When Ge1 Li5 Pd6 (No. 65) is calculated with r²SCAN, the principal EFG component Vzz at the Ge site is 0.87 ×10²¹ V/m², the Ge-site field-gradient asymmetry parameter is 0.52, the Ge quadrupolar coupling constant CQ (absolute value) is 4.13 MHz and the highest Ge NQR frequency is 0.674 MHz. When CdMnCrS4 (Imma) is calculated with r²SCAN, the principal EFG component Vzz at the Cd site is 2.10 ×10²¹ V/m², the Cd-site field-gradient asymmetry parameter is 0.12, the principal EFG component Vzz at the Mn site is -1.29 ×10²¹ V/m², the Mn-site field-gradient asymmetry parameter is 0.21, the Mn quadrupolar coupling constant CQ (absolute value) is 10.3 MHz and the highest Mn NQR frequency is 3.05 MHz. We ran r²SCAN on Au3 La4 Pd1 (No. 25) and found that its principal EFG component Vzz at the Pd site is 5.18 ×10²¹ V/m², its Pd-site field-gradient asymmetry parameter is 0.50, its Pd quadrupolar coupling constant CQ (absolute value) is 82.7 MHz and its highest Pd NQR frequency is 23.8 MHz. We ran r²SCAN+rVV10 on C32H28Cl2CuN4O2 (P-1) and found that its principal EFG component Vzz at the Cu site is -10.1 ×10²¹ V/m², its Cu-site field-gradient asymmetry parameter is 0.06, its Cu quadrupolar coupling constant CQ (absolute value) is 53.7 MHz, its highest Cu NQR frequency is 26.9 MHz, its principal EFG component Vzz at the O site is -13.8 ×10²¹ V/m² and its O-site field-gradient asymmetry parameter is 0.14. We ran r²SCAN+U on CdMn2O4 (I41/amd) and found that its principal EFG component Vzz at the Cd site is -5.52 ×10²¹ V/m², its Cd-site field-gradient asymmetry parameter is 0.19, its principal EFG component Vzz at the Mn site is -2.93 ×10²¹ V/m², its Mn-site field-gradient asymmetry parameter is 0.57, its Mn quadrupolar coupling constant CQ (absolute value) is 23.4 MHz and its highest Mn NQR frequency is 6.64 MHz. We ran r²SCAN on Sc1 Ti3 (No. 194) and found that its principal EFG component Vzz at the Sc site is 2.46 ×10²¹ V/m², its Sc-site field-gradient asymmetry parameter is 0.02, its Sc quadrupolar coupling constant CQ (absolute value) is 13.1 MHz, its highest Sc NQR frequency is 2.80 MHz, its principal EFG component Vzz at the Ti site is 2.37 ×10²¹ V/m² and its Ti-site field-gradient asymmetry parameter is 0.30. When Ni3 Pt12 Zn1 (No. 123) is calculated with r²SCAN, the principal EFG component Vzz at the Zn site is 0.08 ×10²¹ V/m², the Zn-site field-gradient asymmetry parameter is 0.00, the Zn quadrupolar coupling constant CQ (absolute value) is 0.237 MHz and the highest Zn NQR frequency is 0.071 MHz. When Ge2 In3 Pd1 Sc3 (No. 189) is calculated with r²SCAN, the principal EFG component Vzz at the Ge site is -8.45 ×10²¹ V/m², the Ge-site field-gradient asymmetry parameter is 0.00, the Ge quadrupolar coupling constant CQ (absolute value) is 40.0 MHz and the highest Ge NQR frequency is 6.67 MHz. We ran r²SCAN+rVV10 on C14H12CdN4OS2 (No. 15) and found that its principal EFG component Vzz at the S site is 21.7 ×10²¹ V/m², its S-site field-gradient asymmetry parameter is 0.22, its S quadrupolar coupling constant CQ (absolute value) is 36.4 MHz and its highest S NQR frequency is 18.4 MHz. We ran r²SCAN on F11 Rh2 Sr1 (No. 140) and found that its principal EFG component Vzz at the Sr site is 3.04 ×10²¹ V/m², its Sr-site field-gradient asymmetry parameter is 0.30, its Sr quadrupolar coupling constant CQ (absolute value) is 22.5 MHz, its highest Sr NQR frequency is 3.72 MHz, its principal EFG component Vzz at the Rh site is 20.2 ×10²¹ V/m² and its Rh-site field-gradient asymmetry parameter is 0.35. We ran r²SCAN+rVV10 on Ag2 Eu1 Se4 Sn1 (No. 23) and found that its principal EFG component Vzz at the Ag site is -11.5 ×10²¹ V/m², its Ag-site field-gradient asymmetry parameter is 0.87, its principal EFG component Vzz at the Eu site is -3.99 ×10²¹ V/m², its Eu-site field-gradient asymmetry parameter is 0.10, its Eu quadrupolar coupling constant CQ (absolute value) is 87.2 MHz and its highest Eu NQR frequency is 26.1 MHz. When Pd2 Pt5 V1 (No. 55) is calculated with r²SCAN, the principal EFG component Vzz at the V site is -1.62 ×10²¹ V/m², the V quadrupolar coupling constant CQ (absolute value) is 2.03 MHz, the highest V NQR frequency is 0.432 MHz, the principal EFG component Vzz at the Pd site is -2.59 ×10²¹ V/m² and the Pd-site field-gradient asymmetry parameter is 0.08.